Simulation summary

crystal  space group  case  method  computed electronic band gap [eV]
AsInPt5  P4/mmm, tetragonal  -  r2SCAN  0.00
Ag3Ni2O6Pt  C2/m, monoclinic  -  HSE06  0.00
Zr4Mo4Si3Ge  Pm  -  r²SCAN+SOC  0.00
K3NaTe4  Immm, orthorhombic  -  r²SCAN+rVV10  0.16
Ga2Ge2Te5  P-3m1, trigonal  +1% (0001) biaxial strain  MN12-SX  0.00
Ca2O4Ru  Pbca, orthorhombic  -  HSE06  2.02
CdCl2F2Rb2  I4/mmm, tetragonal  pressurized to 3 GPa  LDA  3.64
BaMgSe2  Pnma  -  HSE06  2.52